Computed values

Calculations on C₁₅H₁₁AgCl₃N₅O₃ (P1̄, triclinic) with r2SCAN+rVV10 yield an E_hull of 462 meV per atom, a cohesive energy of 4.78 eV per atom and a density of 2.06 g/cm^3.
Calculations on CaAgZn₄ (F4̄3m, cubic) with r2SCAN yield a density of states at the Fermi energy of 0.43 per eV per atom.
Calculations on Ag₃P₁₁ (Cm, monoclinic) (-4.5% (001) biaxial strain, out-of-plane dimension fixed) with PBEsol yield a hole effective mass mh* harmonically averaged over directions of 0.291 mₑ, a strain-induced change in total energy of 44.58 meV per atom and a half-trace of the in-plane stress tensor (compression negative) of -8.694 GPa.
Calculations on L10 NiCu with r2SCAN yield a (s11 + s12) at T = 0 K of 6.48 1/TPa, a compliance coefficient S13 (0 K) of -4.66 1/TPa and a compliance coefficient S33 (0 K) of 11.1 1/TPa.
With r2SCAN, we obtain for ScIr₄B₄ (P4₂/nmc, tetragonal) a resistivity–mean free path product along the worst axis of 24.5 ×10⁻¹⁶ Ω m².
With r2SCAN, we obtain for Ni₂In₂Ga (Immm, orthorhombic) a bare Drude plasma energy of 6.53 eV, a minimum unscreened plasma energy over polarizations of 5.44 eV, a ħω of the lowest plasmon of 13.64 eV, a −ε1/ε2 at 633 nm of 0.04, a solar absorptance of an opaque sample of 40 % and a luminous transmittance of a 10 nm thick film of 29 %.
With r2SCAN, we obtain for KLi₆ZrO₆ (R3̄m, rhombohedral) a main component Vzz of the EFG tensor at K of -0.17 ×10²¹ V/m², an asymmetry parameter η of the K EFG tensor of 0.00, a magnitude of e²qQ/h at the K site of 0.241 MHz, a highest NQR transition frequency for K of 0.121 MHz, a main component Vzz of the EFG tensor at Li of 0.22 ×10²¹ V/m² and an asymmetry parameter η of the Li EFG tensor of 0.26.
Calculations on Ruddlesden-Popper Ba₂ZrO₄ (I4/mmm, tetragonal) with r2SCAN yield a thermal expansion coefficient along the a axis at 300 K of 9.2 ppm/K, a linear thermal expansion coefficient αb at 300 K of 9.2 ppm/K and an axial thermal expansivity αc at 300 K of 12.5 ppm/K.
With PBEsol, we obtain for Ba₄As₂S (Fd3̄m, cubic) a formation energy of -1.29 eV per atom.
Calculations on Pm-3n Nb3Pt(100) on P63/mmc Ti3AlC2(0001) with r2SCAN+rVV10 yield a work of separation (WoS) of 4.65 J/m^2, a d_min (film–substrate) of 2.70 Å and a contact potential Vc of -0.33 eV.
With r2SCAN with HSE06 band edges, we obtain for Ti on the Al site (Ti(Al)) in MgAl₂TiO₆ (R3, rhombohedral) (3a (0, 0, 0.21)) a free-to-bound emission linewidth at 300 K (hole capture in charge state 0) of 0.58 eV.
With r2SCAN, we obtain for ordered Hf₀.₅Zr₀.₅Ni (Amm2, orthorhombic) a bare Drude plasma energy of 3.72 eV, a minimum unscreened plasma energy over polarizations of 3.36 eV, a ħω of the lowest plasmon of 15.67 eV, a −ε1/ε2 at 633 nm of 0.02, a solar absorptance of an opaque sample of 41 % and a luminous transmittance of a 10 nm thick film of 23 %.